compound  symmetry  functional  result
BiAsS3  P1  r²SCAN+rVV10  M_tot 0.00 μB per formula unit
NbO(CO₃)  P4₂/mnm  r²SCAN+rVV10  net moment 0.00 μB/formula unit